Computed values

| Compound | Symmetry | Theory | Unit cell volume (Z = 1) [Å³] |
|---|---|---|---|
| Ti2PdS6 (titanium palladium sulfide) | P-1 | HSE06+D3 | 173.1 |